DFT results

Formula  Symmetry  Case  Method  Result
HfB12(110)/Y3TaO7(100), lattice match 2  -  -  r²SCAN+rVV10  closest atomic contact across the interface 1.39 Å; interface dipole Δ 3.07 eV
As4Se7  P-1  -  r²SCAN+D3(BJ)  lowest ω_opt(Γ) (< 0 if imaginary) -69.26 cm^-1
Mn23Si6  Fm-3m  double counting: fixed, bands: pbesol, kelvin: 600  PBEsol+DMFT at 600 K with a fixed double counting  magnetic-ion character at the poorer band edge in DMFT, set to 0 if gapless or if a wide band determines the gap 0.00 %; mean persistent Mn moment (DMFT) 2.25 μ_B
BaSi2O2N2  Pbcn  -  HSE06  ion-clamped dielectric constant 3.49; index of refraction (n) 1.87; birefringence δ 0.051; sub-bandgap reflectance 0.092; electronic polarisability 10.1 Å³ per formula unit